Compound & Space group & System & Functional & Remark & Result \\
\hline
Nb-W-Mo-Cu compound NbWMoCu & #216 & Fe_Cu, 1 in 8 & DFT (r2SCAN) & - & cell parameter a 6.282 Å; average of the 8 shortest interatomic distances from the doping site 2.686 Å; change in cell volume per atom -0.125 % \\
strontium aluminum silicide SrAlSi & #187 & - & DFT (r2SCAN) & - & principal component of the electric field gradient at the strontium site 1.24 ×10²¹ V/m²; EFG asymmetry parameter η at the Sr site 0.00; Sr NQCC (absolute value) 9.14 MHz; highest pure quadrupole resonance frequency of strontium 1.52 MHz; principal component of the electric field gradient at the aluminum site 0.65 ×10²¹ V/m²; EFG asymmetry parameter η at the Al site 0.00 \\
TiAl2/β-Ga2O3(100) Schottky contact & - & - & DFT (r2SCAN) & - & interfacial energy -2.13 J m⁻² \\
Nb2RuTe4 & C2/m & (110) surface, 7.1 Å film & r2SCAN+SOC & - & N(E) within ~0.2 eV of E_F 0.521 states/eV per atom \\
Ba3MnO9Sb2 & #164 & - & r2SCAN+U & - & Mn-projected spin moment magnitude from a calculation with spin-orbit coupling 4.19 μ_B \\
ClMoO4Tb & #12 & - & r2SCAN shifted to the HSE06 gap & 4f levels left out & direct absorption onset at α = 1 μm⁻¹ 4.46 eV; calculated energy difference ΔE (absorption onset minus band gap) 0.63 eV; direct absorption onset at α = 10 μm⁻¹ 5.08 eV; 589 nm absorption coefficient due to k-conserving transitions 0.00 per μm; maximum theoretical PV efficiency for a 0.5-micrometer-thick absorber (direct absorption only) 0.0 % \\
Ti-Mn compound TiMn2 & #194 & double counting: fixed, kelvin: 600 & PBEsol+DMFT at 600 K with a fixed double counting, paramagnetic & - & band gap of the paramagnetic state from DMFT 0.0 eV; m*/m_band (DMFT) 2.00; γ_DMFT per f.u. 25.6 mJ/(mol K²); long-lived local magnetic moment (DMFT) 1.00 μ_B; DMFT instantaneous local magnetic moment 2.33 μ_B \\
Br2CCaEuN2 & #8 & - & DFT (r2SCAN) & - & electron occupation of the 5d subshell per europium atom 0.9; centroid of the occupied Eu 5d PDOS (E_VBM = 0) -5.76 eV; electron occupation of the 4f subshell per europium atom 7.0; centroid of the occupied Eu 4f PDOS (E_VBM = 0) -0.11 eV; electron occupation of the 2p subshell per carbon atom 1.9; centroid of the occupied C 2p PDOS (E_VBM = 0) -7.66 eV \\
Ta-Nb-Pt compound Ta4Nb5Pt2 & #12 & - & DFT (r2SCAN) & - & ε_2^inter(3 eV) 16; ε_2^inter(5 eV) 15 \\
zirconium nickel phosphide Zr5Ni4P4 & #87 & - & DFT (r2SCAN) & - & 16 component of the elastic stiffness tensor in Voigt notation 3.9 GPa \\
strontium iron neptunium oxide Sr2FeNpO6 & #14 & - & r2SCAN+U & - & E above hull 9 meV per atom; density 6.79 g/cm³; formation energy with SOC -3.036 eV atom⁻¹ \\
Ti-Mo compound Ti5Mo3 & #25 & - & DFT (r2SCAN) & - & spectral extent of optical hyperbolicity 0.00 eV; avg. Im ε_inter for λ from 800 to 2500 nm 50 \\